Task: estimate the diffusion Monte Carlo on cohesion (with LDA's fixed nodes) result for SrAsF$_{5}$ [Pbcm, orthorhombic].
Answer: cohesive energy E$_{coh}$ from diffusion quantum Monte Carlo 4.35 eV/atom

Q: What does diffusion Monte Carlo on cohesion (with LDA's fixed nodes) give for Sr$_{5}$B$_{4}$SeO$_{14}$ [P4/mnc, tetragonal]?
A: The cohesive energy E$_{coh}$ from diffusion quantum Monte Carlo is 5.75 eV/atom.

Task: estimate the diffusion Monte Carlo on cohesion (with LDA's fixed nodes) result for cubic SrTiO$_{3}$ [Pm$\bar{3}$m, cubic].
Answer: cohesive energy E$_{coh}$ from diffusion quantum Monte Carlo 6.19 eV/atom